Computed values

Q: What does DFT (r2SCAN) give for Mg4Rh2PtAu (space group R-3m)?
A: The electronic density of states N(EF) with SO coupling is 0.14 per eV per atom.